Simulation summary

HSE06 predicts that C₈H₂O₃Br₂ (P-1) has a calculated band gap E_g of 3.4 eV.
HSE12 predicts that the (001) facet of K₂OsBr₆ (C2/m) (5.9 Å slab) has a calculated band gap E_g of 2.0 eV.
optB88-vdW predicts that Mo2RuIr5Al4 (I4/mmm) (+1.6% uniaxial strain along [100], other dimensions held) has a calculated band gap E_g of 0.0 eV.
HSE06 predicts that MgTiAuLi (F-43m) has a calculated band gap E_g of 0.7 eV.